First-principles data

DFT-r2SCAN run on Al₃Pt₄Sr₂Ge [P-4m2] finished: electrons per atom (filled shells, Pt 5d) = 9.2, band centre from the Fermi level (filled shells, Pt 5d) = -3.73 eV, electrons per atom (filled shells, Al 3p) = 2.2, band centre from the Fermi level (filled shells, Al 3p) = -3.36 eV, electrons per atom (filled shells, Ge 4s) = 1.5, band centre from the Fermi level (filled shells, Ge 4s) = -8.87 eV